Simulation summary

Compound	Symmetry	Functional	Remark	Result
Ti2Mn3PdCd2	Fmmm	PET-OMat-S (machine-learned potential)	-	GH 38.76 GPa; aggregate Young's modulus Y (VRH) 103.2 GPa; highest Γ-point phonon frequency of the simulation cell 237.4 1/cm; polycrystalline Poisson's ratio ν (Hill average) 0.331; longitudinal wave speed cL in a polycrystal 4.431 km s⁻¹; transverse elastic wave velocity in the polycrystal 2.228 km s⁻¹
V6WSi	Pm-3	PET-OMat-S (machine-learned potential)	-	GH 75.28 GPa; aggregate Young's modulus Y (VRH) 201.0 GPa; stiffness matrix element C11 322.0 GPa; stiffness matrix element C12 143.2 GPa; stiffness matrix element C44 67.12 GPa; polycrystalline Poisson's ratio ν (Hill average) 0.335
Ca2ScFe3O8	Cm	MACE-MPA-0 (machine-learned potential)	-	GH 73.17 GPa; aggregate Young's modulus Y (VRH) 188.4 GPa; polycrystalline Poisson's ratio ν (Hill average) 0.288; longitudinal wave speed cL in a polycrystal 7.505 km s⁻¹; transverse elastic wave velocity in the polycrystal 4.097 km s⁻¹; Debye temperature ΘD from the average sound velocity 603.6 K
LiHf2N3	P-3m1	PET-OMat-S (machine-learned potential)	-	GH 75.67 GPa; aggregate Young's modulus Y (VRH) 190.8 GPa; stiffness matrix element C11 404.9 GPa; stiffness matrix element C12 102.8 GPa; stiffness matrix element C13 29.58 GPa; stiffness matrix element C33 180.9 GPa
ZrZnSb2	Amm2	PET-OMat-S (machine-learned potential)	-	GH 21.00 GPa; aggregate Young's modulus Y (VRH) 57.49 GPa; polycrystalline Poisson's ratio ν (Hill average) 0.369; longitudinal wave speed cL in a polycrystal 3.718 km s⁻¹; transverse elastic wave velocity in the polycrystal 1.694 km s⁻¹; Debye temperature ΘD from the average sound velocity 200.8 K
RaAgSF	P4/nmm	PET-MAD-S 1.6 (machine-learned potential)	-	GH 18.25 GPa; aggregate Young's modulus Y (VRH) 48.79 GPa; stiffness matrix element C11 87.00 GPa; stiffness matrix element C12 27.73 GPa; stiffness matrix element C13 39.63 GPa; stiffness matrix element C33 61.50 GPa
ZrAuGe2	P4/nmm	hybrid DFT (HSE06)	-	GH 61.45 GPa; aggregate Young's modulus Y (VRH) 158.7 GPa; stiffness matrix element C11 198.9 GPa; stiffness matrix element C12 110.8 GPa; stiffness matrix element C13 87.97 GPa; stiffness matrix element C33 176.7 GPa
Mg3MnSe2Te2	R3m	DFT (PBEsol)	not the ground state	GH 12.58 GPa; aggregate Young's modulus Y (VRH) 34.38 GPa; stiffness matrix element C11 63.39 GPa; stiffness matrix element C12 34.32 GPa; stiffness matrix element C13 30.92 GPa; stiffness matrix element C33 68.13 GPa
B3N2P	I-4m2	PET-MAD-S 1.6 (machine-learned potential)	-	GH 210.3 GPa; aggregate Young's modulus Y (VRH) 493.6 GPa; stiffness matrix element C11 423.1 GPa; stiffness matrix element C12 72.79 GPa; stiffness matrix element C13 200.3 GPa; stiffness matrix element C33 559.3 GPa
MgMn3Hg2Te6	C2	PET-OMat-S (machine-learned potential)	-	GH 12.30 GPa; aggregate Young's modulus Y (VRH) 33.09 GPa; polycrystalline Poisson's ratio ν (Hill average) 0.345; longitudinal wave speed cL in a polycrystal 3.063 km s⁻¹; transverse elastic wave velocity in the polycrystal 1.489 km s⁻¹; Debye temperature ΘD from the average sound velocity 154.0 K
GaInB3As5	Cm	MACE-MPA-0 (machine-learned potential)	-	GH 30.49 GPa; aggregate Young's modulus Y (VRH) 80.80 GPa; highest Γ-point phonon frequency of the simulation cell 425.5 1/cm; enthalpy of mixing ΔH_mix from the Cm end members GaB4As5 and GaIn4As5 120.8 meV per atom; polycrystalline Poisson's ratio ν (Hill average) 0.325; empirically estimated Vickers hardness 4.604 GPa
Lu2TaNbO8	P2	MACE-MPA-0+D3(BJ) (machine-learned potential)	-	GH 64.84 GPa; aggregate Young's modulus Y (VRH) 170.4 GPa; highest Γ-point phonon frequency of the simulation cell 785.1 1/cm; polycrystalline Poisson's ratio ν (Hill average) 0.314; longitudinal wave speed cL in a polycrystal 5.208 km s⁻¹; transverse elastic wave velocity in the polycrystal 2.710 km s⁻¹
Y2Ti2Rh3	R-3m	MACE-MPA-0 (machine-learned potential)	-	GH 30.76 GPa; aggregate Young's modulus Y (VRH) 78.06 GPa; stiffness matrix element C11 152.5 GPa; stiffness matrix element C12 69.84 GPa; stiffness matrix element C13 44.60 GPa; stiffness matrix element C33 39.32 GPa
Ga5Sn3	P4/mmm	PET-OMAD-S (machine-learned potential)	-	GH 6.14 GPa; aggregate Young's modulus Y (VRH) 17.73 GPa; stiffness matrix element C11 66.08 GPa; stiffness matrix element C12 48.95 GPa; stiffness matrix element C13 47.23 GPa; stiffness matrix element C33 58.55 GPa
B4PAs2Sb	Pmm2	GFN1-xTB (tight binding)	-	GH 116.9 GPa; aggregate Young's modulus Y (VRH) 278.2 GPa; polycrystalline Poisson's ratio ν (Hill average) 0.190; empirically estimated Vickers hardness 17.65 GPa; longitudinal wave speed cL in a polycrystal 7.581 km s⁻¹; transverse elastic wave velocity in the polycrystal 4.690 km s⁻¹
SrMgPtGe2	I-4m2	PET-MAD-S 1.6 (machine-learned potential)	-	GH 40.92 GPa; aggregate Young's modulus Y (VRH) 103.3 GPa; stiffness matrix element C11 120.6 GPa; stiffness matrix element C12 33.90 GPa; stiffness matrix element C13 54.77 GPa; stiffness matrix element C33 127.2 GPa